Simulation summary

When a neutral hydrogen interstitial (H_{i}) in tetragonal Zr-Rh-Co compound Zr4RhCo (I422) (24-site supercell) is calculated with r2SCAN+SOC, the electronic density of states near the Fermi level (within about 0.4 eV) is 1.055 states/eV per atom.

We ran N12 on triclinic Au-Cu-Sn compound AuCuSn2 (P-1) and found that its electronic density of states near the Fermi level (within about 0.4 eV) is 0.348 states/eV per atom.

We ran HSE06 hybrid DFT on orthorhombic AgPSe (Pnma) (+0.8% (001) biaxial strain) and found that its electronic density of states near the Fermi level (within about 0.4 eV) is 0.066 states/eV per atom.

We ran vdW-DF-cx on rhombohedral Sb10Se3 (R-3m) and found that its electronic density of states near the Fermi level (within about 0.4 eV) is 0.153 states/eV per atom.

When a hafnium-for-scandium substitution (Hf_{Sc}) (12-fold site) in hexagonal Sc6ZnTe2 (scandium zinc telluride) (P-62m) (substitution level 1/18) is calculated with vdW-DF-cx, the electronic density of states near the Fermi level (within about 0.4 eV) is 1.117 states/eV per atom.

We ran rSCAN on L12 CrPt3 and found that its electronic density of states near the Fermi level (within about 0.4 eV) is 1.076 states/eV per atom, its near-E_F spin polarization is 49.98 % and its largest on-site spin moment is 3.216 μB. Experiment gives CrPt3 (Pm-3m) an ordered moment of 2.22 μB (for Cr, 300 K, ordered alloy).

When a neutral N interstitial in W8Mo (I4/mmm) (27-atom cell) is calculated with HSEsol, the electronic density of states near the Fermi level (within about 0.4 eV) is 0.411 states/eV per atom.

We ran HSEsol on Bi substituting for Sn in Au2AgIn2Sn (P-4m2) (1 in 4) and found that its electronic density of states near the Fermi level (within about 0.4 eV) is 0.301 states/eV per atom.

We ran vdW-DF-C09 on Ni2In-type Mn2Sn (P63/mmc) (FM spin arrangement) and found that its electronic density of states near the Fermi level (within about 0.4 eV) is 0.871 states/eV per atom, its near-E_F spin polarization is -29.13 % and its largest on-site spin moment is 2.965 μB.

We ran HSE06 hybrid DFT on a chromium-for-iron substitution (Cr_{Fe}) in cubic V-Fe compound V3Fe (Pm-3n) (substitution level 1/8) and found that its electronic density of states near the Fermi level (within about 0.4 eV) is 0.579 states/eV per atom.

When orthorhombic Ge2Si11C (Imm2) (+2.4% (100) biaxial strain) is calculated with DFT (PBEsol), the electronic density of states near the Fermi level (within about 0.4 eV) is 0.088 states/eV per atom, the energy relative to the unstrained structure is 13.18 meV per atom and the average in-plane stress (σ_xx + σ_yy)/2 (tensile > 0) is 4.557 GPa.

When a neutral fluorine interstitial (F_{i}) in trigonal AcIrCoO6 (actinium iridium cobalt oxide) (P312) (27-site supercell) is calculated with r2SCAN meta-GGA (remark: doubtful: the average over energy may be far from the value at the Fermi level itself, and can even change the other way), the electronic density of states near the Fermi level (within about 0.4 eV) is 0.444 states/eV per atom.